DFT results

PET-MAD-S 1.6+D3(BJ) (machine-learned potential) gives ZrSn2S2Se4 in Cm a volume of 25 Å³/atom. rSCAN predicts that Rb4PtAs2 in R-3m (remark: doubtful: it includes the strain energy of another functional's geometry) has an energy of formation of -0.5 eV/atom. r²SCAN+rVV10 shifted to the HSE06 gap predicts that NdYBr3 in C2/m has a refractive index at 589 nm (at 45° from a) of 2.08, a refractive index at 589 nm (at 16° from c) of 2.33 and a refractive index at 589 nm (along b) of 2.64. r2SCAN gives MgCd2(PO4)2 in P-1 an electrons per atom (filled shells, Cd 4d) of 10, a band centre from the valence band top (filled shells, Cd 4d) of -6.01 eV, an electrons per atom (filled shells, P 3p) of 1.0, a band centre from the valence band top (filled shells, P 3p) of -4.82 eV, an electrons per atom (filled shells, O 2p) of 5.2 and a band centre from the valence band top (filled shells, O 2p) of -2.65 eV. PBEsol gives LuIn2Ga2N5 in Immm a mean electron mass of 0.11 m_e. PBEsol+D3(BJ) predicts that the point defect Pb_As (next to 3 Se) in As2SSe2 in P-1 (1 out of 12) (remark: doubtful: it includes the strain energy of another functional's geometry) has a substitution energy of -0.2 eV. PBEsol predicts that MgZrIn6 in P4/mmm has a lowest optical phonon at the zone centre (negative if imaginary) of 61.84 cm⁻¹, a resistivity from phonons at 300 K (in the basal plane) of 24.07 μΩ cm, a resistivity from phonons at 300 K (along c) of 21.55 μΩ cm, an electron-phonon coupling constant λ of 0.496 and an electrons' mean free path at 300 K of 6.990 nm. r²SCAN+rVV10 gives OsOI2Cl in C2/m a calculated band gap of 0.0 eV. PBEsol predicts that Ni2Au2Sn3 in Amm2 has a bulk modulus of 100 GPa. r2SCAN gives MgCd2Hg2S5 in R3m (under 2 GPa) a hole mass (harmonic mean over directions) of 0.301 m_e. r²SCAN+rVV10 predicts that melt-quenched amorphous Si-La-O-N (cation ratio Si:La = 78:22, N/(N+O) = 0.16) (remark: a learned potential made the glass) has a mean Born charge (La) of 3.92 e, a mean Born charge (N) of -2.21 e, a mean Born charge (O) of -1.89 e and a mean Born charge (Si) of 3.24 e. r²SCAN with HSE06 band edges predicts that the point defect Va_O in Mg3Al14O24 in Cm (site 2a: 0.27 0 0.63) (remark: further charges may be stable) has an emission width at 300 K (electron capture at charge +2) of 0.80 eV. r²SCAN with spin–orbit coupling predicts that conduction-band electrons in Cu2SnO3 in Imm2 (remark: The undoped crystal's own electrons and holes change the coefficient by 10 μV/K or more up to 10²¹ per cm³ at 300 K, up to 10²¹ at 600 K and up to 10²¹ at 900 K, and the second set's often at heavier doping and lower temperature too. Those values hang on the overlap, and on giving electrons and holes the same relaxation time. r2SCAN can close a real gap. HSE06 gives these bands no gap) has a Seebeck coefficient at 600 K (doping 1e+18 per cm³) of -15 μV/K, a Seebeck coefficient at 600 K (doping 1e+19 per cm³) of -16 μV/K, a Seebeck coefficient at 600 K (doping 1e+20 per cm³) of -22 μV/K and a Seebeck coefficient at 600 K (doping 1e+21 per cm³) of -65 μV/K. r²SCAN+rVV10 gives MgScCl4 in P2/m a density of 2.58 g/cm³, an energy above competing phases of 37 meV/atom and a cohesive energy of 4.08 eV/atom. r²SCAN+rVV10 gives C9H6O8Pb2 in P-1 an electron mass (at 16° from [1−11]) of 2.5 m_e, an electron mass (at 23° from [110]) of 3.9 m_e and an electron mass (at 5° from [1−1−1]) of 10 m_e. HSE06 gives Mg2CdS2Te in Cmc21 (+3% biaxial strain parallel to (001)) a longest distance from Te to its first shell of neighbours of 2.871 Å and a strain normal to the (001) plane of -2.629 %.